DFT results

r2SCAN predicts that the 121Sb Mössbauer parameters of tetragonal palladium silver antimonide (Pd5AgSb) (P4/mmm, #123) has a Sb IS vs. InSb of 1.73 mm/s, an e²qQ for Sb of 2.23 mm/s, a main component V_zz of the EFG tensor at Sb of -5.08 ×10²¹ V/m² and an electric field gradient asymmetry η at the antimony nucleus of 0.00.